Calculations on TaNbC [Fmmm] with MS1 yield a unit cell volume of 307.9 Å³ and a number of atoms in the cell of 24.
With r2SCAN, we obtain for Mn4GeP [Pnma] a cell volume (Z = 4) of 333.4 Å³.